r2SCAN predicts that tetragonal CuCaBN in P4/nmm, no. 129 has a real permittivity ε′ at 633 nm of -1.2 and an imaginary part of the dielectric constant at a wavelength of 633 nm of 3.5.

r2SCAN predicts that orthorhombic nickel rhodium germanide NiRhGe2 in Pmn21, no. 31 has a real permittivity ε′ at 633 nm of 6.7 and an imaginary part of the dielectric constant at a wavelength of 633 nm of 23.

r2SCAN predicts that hexagonal Sc4BiN2S in P-6m2, no. 187 has a real permittivity ε′ at 633 nm of -2.0 and an imaginary part of the dielectric constant at a wavelength of 633 nm of 8.4.

r2SCAN gives tetragonal ordered Ba0.75Sr0.25Zn in P4/mmm, no. 123 a real permittivity ε′ at 633 nm of -4.7 and an imaginary part of the dielectric constant at a wavelength of 633 nm of 12.

r2SCAN gives orthorhombic CaIn3Sn2 intermetallic in Cmmm, no. 65 a real permittivity ε′ at 633 nm of -33 and an imaginary part of the dielectric constant at a wavelength of 633 nm of 21.

r2SCAN+rVV10 gives rhombohedral yttrium molybdenum telluride YMo6Te8 in R-3, no. 148 a real permittivity ε′ at 633 nm of 17 and an imaginary part of the dielectric constant at a wavelength of 633 nm of 12.

r2SCAN gives FeCo5In4 in P4/mmm a real permittivity ε′ at 633 nm of 6.5 and an imaginary part of the dielectric constant at a wavelength of 633 nm of 20.

r2SCAN predicts that orthorhombic Ca3Rh2Zn9 intermetallic in Immm, no. 71 has a real permittivity ε′ at 633 nm of -12 and an imaginary part of the dielectric constant at a wavelength of 633 nm of 16.

r2SCAN predicts that orthorhombic ordered Hf0.5Ti0.5Si2 in Amm2, no. 38 has a real permittivity ε′ at 633 nm of 11 and an imaginary part of the dielectric constant at a wavelength of 633 nm of 24.

r2SCAN predicts that Ba2Mg4In3Ga in P-4m2 has a real permittivity ε′ at 633 nm of -2.0 and an imaginary part of the dielectric constant at a wavelength of 633 nm of 14.

r2SCAN gives Ca2MgAl3 in R-3m a real permittivity ε′ at 633 nm of -8.7 and an imaginary part of the dielectric constant at a wavelength of 633 nm of 18.

r2SCAN gives hexagonal Sc2Pd3Ag3 intermetallic in P63/mmc, no. 194 a real permittivity ε′ at 633 nm of 3.6 and an imaginary part of the dielectric constant at a wavelength of 633 nm of 28.